Calculated properties

Q: What does r2SCAN meta-GGA give for YInSSe (R3m, No. 160)?
A: The unit-cell volume (hexagonal axes) is 333.6 Å³, the number of atoms in the cell is 12 and the volume per atom is 27.80 Å³.

Task: estimate the r2SCAN+U result for Ba₂NiO₃ (Cmcm, No. 63).
Answer: unit cell volume (Z = 4) 425.3 Å³

Task: estimate the HSE06 hybrid DFT result for CsZnGaSb₂ (I4̄m2, No. 119).
Answer: cell volume 319.9 Å³ and number of formula units Z 2

Task: estimate the DFT (PBEsol) result for Ir₈Pt (C2/m, No. 12).
Answer: conventional cell volume (Z = 2) 254.8 Å³

Task: estimate the PET-OMat-S (machine-learned potential) result for SrCuGaN (P4/nmm, No. 129).
Answer: cell volume V (Z = 2) 141.2 Å³

Task: estimate the DFT (PBEsol) result for LiF (Fm3̄m, No. 225).
Answer: cell volume 65.36 Å³ and number of formula units Z 4

Q: What does DFT (PBE) give for ordered Sc₀.₂₅In₀.₅Al₀.₂₅N (P4̄2m, No. 111)?
A: The conventional cell volume is 113.3 Å³ and the number of atoms in the cell is 8.

Task: estimate the r2SCAN meta-GGA result for KAuP₂ (Cm, No. 8).
Answer: volume of the conventional unit cell 209.9 Å³ and number of formula units Z 2

Q: What does HSE06 hybrid DFT give for In₄AlP₄As (I4̄m2, No. 119)?
A: The unit cell volume is 501.1 Å³ and the number of formula units Z is 2.

Task: estimate the DFT (PBEsol) result for W₆Si₃C₂N (P2, No. 3).
Answer: unit cell volume 153.8 Å³ and number of atoms in the cell 12

Task: estimate the PET-OMat-S (machine-learned potential) result for Ti₅Ta (Amm2, No. 38).
Answer: unit cell volume 210.2 Å³ and number of atoms in the cell 12

Q: What does r2SCAN+rVV10 give for CrMo7Te16 (P-6m2)?
A: The conventional cell volume (Z = 1) is 618.2 Å³.

Q: What does r2SCAN+rVV10 give for Tl₆TaVS₈ (P4̄3m, No. 215)?
A: The volume of the unit cell (16 atoms) is 435.4 Å³ and the volume per atom is 27.21 Å³.

Q: What does r2SCAN meta-GGA give for Ba₂La₂Cu₅Au (P3̄m1, No. 164)?
A: The conventional cell volume (20 atoms) is 544.4 Å³.

Task: estimate the HSE06 hybrid DFT result for VTiSn2C4 (P3m1).
Answer: unit cell volume (8 atoms) 111.9 Å³

Task: estimate the rev-vdW-DF2 result for Sn₂SeS (Pmc2₁, No. 26).
Answer: conventional cell volume 208.6 Å³ and number of formula units Z 2

Q: What does PET-MAD-S 1.6 (machine-learned potential) give for SnZnGe2N4 (Cm)?
A: The unit-cell volume (16 atoms) is 214.7 Å³.

Q: What does GAM give for Mg₄Pd₆BiSb (C2/m, No. 12)?
A: The volume of the unit cell (Z = 2) is 429.2 Å³ and the volume per atom is 17.88 Å³.

Q: What does vdW-DF-cx give for ZrSiS₄ (C2/m, No. 12)?
A: The conventional cell volume (Z = 4) is 542.6 Å³.

Q: What does PET-OMat-S (machine-learned potential) give for Mg₆Zn₂N (Fm3̄m, No. 225)?
A: The unit-cell volume is 639.2 Å³ and the number of atoms in the cell is 36.

Q: What does r2SCAN meta-GGA give for FeCoBe4 (F-43m)?
A: The volume of the unit cell is 205.9 Å³ and the number of atoms in the cell is 24.

Q: What does GFN1-xTB (tight binding) give for ordered Ga₀.₂₅Al₀.₇₅As (Cm, No. 8)?
A: The volume of the conventional unit cell is 355.9 Å³ and the number of atoms in the cell is 16.

Task: estimate the HSE06 hybrid DFT result for PtRh₂ (P3̄m1, No. 164).
Answer: cell volume V (Z = 1) 42.21 Å³

Q: What does r2SCAN meta-GGA give for PbBiSbO₆ (P3̄1c, No. 163)?
A: The unit-cell volume is 256.7 Å³ and the number of formula units Z is 2.

Task: estimate the DFT (PBEsol) result for RuAu₄Cu₃ (Pmmm, No. 47).
Answer: cell volume V 116.5 Å³ and number of atoms in the cell 8

Task: estimate the Stillinger-Weber (force field) result for tiemannite (HgSe).
Answer: volume of the conventional unit cell 225.2 Å³, number of formula units Z 4 and volume per atom 28.15 Å³

Task: estimate the PBE+D3(BJ) result for SbNbAs₂F₂ (P6̄m2, No. 187).
Answer: cell volume V (Z = 1) 105.6 Å³

Task: estimate the r2SCAN+rVV10 result for pyrite-type PtP₂ (Pa3̄, No. 205).
Answer: cell volume V (12 atoms) 186.4 Å³ and volume per atom 15.53 Å³

Q: What does r2SCAN+D3(BJ)-ATM give for SrZrAs₂O₈ (C2/m, No. 12)?
A: The volume of the conventional unit cell is 354.3 Å³ and the number of atoms in the cell is 24.

Task: estimate the DFT-LDA result for FeIr₄Si₂ (R3̄m, No. 166).
Answer: volume of the unit cell (hexagonal axes, 21 atoms) 282.2 Å³

Task: estimate the PBE+D3 result for Li₂Ag₂Sn₂SbAs₃ (Fmm2, No. 42).
Answer: unit-cell volume 963.0 Å³, number of formula units Z 4 and volume per atom 24.07 Å³

Task: estimate the PET-OMat-S (machine-learned potential) result for SnSi4Ge (Cm).
Answer: unit-cell volume 277.7 Å³, number of atoms in the cell 12 and volume per atom 23.14 Å³